First-principles data

Crystal, Space group, Method, Remark, Result
Cl2InP2V, "Pm, no. 6", LDA, another spin order may be lower, total magnetic moment per formula unit 2.00 μB
CrSi2Ti, "P4/mmm, no. 123", r²SCAN, the magnetic order is undecided, total magnetic moment per formula unit 2.1 μB
FePd, "I41/amd, no. 141", OFR2, -, magnetic moment per formula unit 3.32 μB
RePt3Fe4, Fmm2, PBEsol, not the ground state; doubtful, magnetic moment 7.98 μB/formula unit
Cr3LiMgO8V, "R3m, no. 160", r2SCAN+U, -, net magnetic moment 0.00 μB per formula unit
Ga2Ge2MgRu2Zn, "Pmn21, no. 31", r²SCAN, -, total magnetic moment per formula unit 0.00 μB
KNaGa2O4, C2, HSE06, -, net magnetic moment 0.00 μB per formula unit
In2Te5, "C2/c, no. 15", HSE06+D3, -, total spin moment 0.00 μB/formula unit
MnPdS3Se, "Cm, no. 8", r2SCAN+rVV10, another spin order may be lower, total magnetic moment 2.91 μB per formula unit
V6WO12, R-3, HSE06, other calculations of this phase find no net moment, magnetic moment 12.00 μB/formula unit
Ba3PdZn2, "Pnma, no. 62", r²SCAN, -, magnetic moment 0.00 μB per formula unit
O12Ti6W, "R-3, no. 148", r²SCAN, doubtful; another spin order may be lower, total spin moment 6.00 μB/formula unit
Sc5Zr, P-62m, r²SCAN, -, magnetic moment 0.38 μB per formula unit
Li2Ca3AgPb3, P-6m2, r²SCAN, -, total magnetic moment per formula unit 0.00 μB
hausmannite (Mn3O4), -, revPBE, in its own antiferromagnetic order, net moment 0.00 μB/formula unit
Cl2Sn, "P31m, no. 157", optB86b-vdW, -, net moment per formula unit 0.00 μB
FeLaNi4, "P-6m2, no. 187", r²SCAN, -, net moment 4.3 μB/formula unit
Co2VSe3, P21/m, r2SCAN+rVV10, -, net magnetic moment 0.00 μB per formula unit
Li2CuSiP, Amm2, PBE, -, net magnetic moment 0.00 μB per formula unit
FeMn2MoO6, "P1, no. 1", r2SCAN+U, -, total magnetic moment 4.0 μB per formula unit
cubic Laves phase Ni2Sc, -, HSE06+D3, -, net moment 0.1 μB per formula unit
NiAlO2, C2/m, r²SCAN, -, total spin moment per formula unit 0.00 μB
As4LaRbRu4, "P4/mmm, no. 123", r²SCAN, -, magnetic moment 0.00 μB per formula unit
Ba2GdInSe5, "Cmc21, no. 36", BEEF-vdW, in its own antiferromagnetic order, total spin moment 0.00 μB per formula unit
FeMoO6Sr2, "P4/mmm, no. 123", r²SCAN, doubtful; other calculations of this phase find no net moment, magnetic moment per formula unit 3.98 μB
Ca3La2O12Sb2Sr, "P1, no. 1", HSE06, -, total magnetic moment 0.00 μB/formula unit
HfSSe2, "P21/m, no. 11", r2SCAN+rVV10, -, total magnetic moment 0.00 μB per formula unit
YBCO-124 (Ba2YCu4O8), -, PBEsol, -, magnetic moment per formula unit 0.00 μB
Na4Sn3O8, P4132, r²SCAN, -, magnetic moment 0.00 μB/formula unit
Na3Se4V, "I-42m, no. 121", r2SCAN+rVV10, -, net moment 0.00 μB per formula unit
Bi2CI2, P-3m1, r2SCAN+rVV10, -, total spin moment 0.00 μB/formula unit
Br36HfMg6Pd5, "P321, no. 150", r²SCAN, -, total magnetic moment 0.00 μB/formula unit